Simulation summary

Task: estimate the r2SCAN+rVV10 result for Ag3RuCl6 (space group P-31c).
Answer: net moment 0.00 μB/formula unit

Q: What does r²SCAN give for Th3Bi (space group P4/nmm)?
A: The total spin moment is 0.00 μB/formula unit.

Q: What does PBEsol give for Mo$_{2}$InGaO$_{6}$ (space group Pm, #6) (remark: another spin order may be lower)?
A: The net magnetic moment is 3.66 μB/formula unit.

Task: estimate the rev-vdW-DF2 result for rhombohedral SnTe.
Answer: total magnetic moment 0.00 μB/formula unit

Q: What does r²SCAN give for SrRh$_{2}$Ga$_{2}$ (space group I4/mmm, #139)?
A: The net magnetisation is 0.00 μB per formula unit.

Q: What does r²SCAN give for PtZnSn (space group F-43m)?
A: The magnetic moment per formula unit is 0.00 μB.

Q: What does r2SCAN+rVV10 give for LiInHfZrS$_{6}$ (space group C2, #5)?
A: The total magnetic moment is 0.00 μB/formula unit.

Task: estimate the r2SCAN+U result for CaCo$_{3}$(P$_{2}$O$_{7}$)$_{2}$ (space group P2$_{1}$/c, #14).
Answer: magnetic moment 0.00 μB/formula unit

Q: What does rev-vdW-DF2 give for TiMo$_{2}$TaO$_{8}$ (space group P$\bar{6}$m2, #187) (remark: another spin order may be lower)?
A: The magnetic moment is 0.55 μB per formula unit.

Q: What does r2SCAN+rVV10 give for BaScSn (space group I4/mmm, #139)?
A: The net moment is 0.00 μB/formula unit.

Q: What does r2SCAN+U give for Ba$_{2}$AmMoO$_{6}$ (space group C2/m, #12)?
A: The magnetic moment is 0.00 μB per formula unit.

Q: What does r2SCAN+U give for SnV(PO$_{4}$)$_{2}$ (space group P2$_{1}$/m, #11)?
A: The net moment is 0.00 μB/formula unit.

Q: What does PBE give for LiBa$_{2}$Pt$_{2}$ (space group Immm, #71)?
A: The magnetic moment is 0.00 μB per formula unit.

Task: estimate the r²SCAN result for InRuO$_{4}$ (space group P2$_{1}$/c, #14).
Answer: total magnetic moment 0.00 μB per formula unit

Task: estimate the HSE06 result for Ba$_{2}$MnSi$_{2}$O$_{7}$I (space group P4bm, #100).
Answer: net moment 0.00 μB/formula unit

Task: estimate the r²SCAN result for scheelite-type SrZnF$_{4}$.
Answer: total magnetic moment 0.00 μB per formula unit

Q: What does HISS give for U$_{3}$Si$_{2}$C$_{2}$ (space group I4/mmm, #139) (remark: doubtful: it relaxed to a cell whose proportions differ from the given one's by over 8%)?
A: The magnetic moment per formula unit is 7.23 μB.

Q: What does HSE06 give for hedenbergite (CaFeSi$_{2}$O$_{6}$)?
A: The magnetic moment is 0.00 μB/formula unit.

Task: estimate the r²SCAN result for Fe$_{14}$AlGe (space group Cmmm, #65).
Answer: magnetic moment per formula unit 35.90 μB

Q: What does PBEsol give for V6O13 (space group C2/m) (remark: in its own antiferromagnetic order)?
A: The net magnetisation is 0.00 μB per formula unit.

Task: estimate the PBEsol result for Mn$_{2}$Rh$_{3}$Ge (space group Cmmm, #65).
Answer: total magnetic moment per formula unit 9.05 μB

Q: What does r²SCAN give for Ag$_{2}$ZrAl (space group Fm$\bar{3}$m, #225)?
A: The magnetic moment per formula unit is 0.00 μB.

Task: estimate the r²SCAN result for Li$_{3}$Ir (space group P6/mmm, #191).
Answer: total spin moment per formula unit 0.00 μB

Task: estimate the PBE result for Fe$_{4}$PtNi$_{5}$ (space group P2/m, #10) (remark: another spin order may be lower).
Answer: total spin moment 14.24 μB per formula unit

Task: estimate the r2SCANh result for bronze-phase TiO$_{2}$.
Answer: magnetic moment 0.00 μB/formula unit

Q: What does r²SCAN give for CsRb2Br3 (space group P-3m1)?
A: The net moment m per formula unit is 0.00 Bohr magnetons.

Q: What does PBEsol give for Sc$_{3}$OsC$_{4}$ (space group Immm, #71)?
A: The magnetic moment is 0.00 μB per formula unit.

Task: estimate the r²SCAN result for Mg$_{2}$CdP$_{2}$ (space group I$\bar{4}$2d, #122).
Answer: net moment m per formula unit 0.00 Bohr magnetons

Task: estimate the r2SCAN+rVV10 result for LiAu$_{4}$F$_{5}$ (space group I4, #79).
Answer: net magnetic moment 0.00 μB per formula unit

Q: What does PBEsol+U give for KMnF3 (space group I4/mcm) (remark: not the ground state)?
A: The total spin moment is 5.0 μB/formula unit.

Task: estimate the r²SCAN result for KTaSi2O7 (space group P4/mbm).
Answer: net magnetic moment 0.00 μB/formula unit

Q: What does PBEsol give for Mo$_{3}$GeSi$_{5}$ (space group Fmm2, #42)?
A: The net magnetic moment is 0.00 μB/formula unit.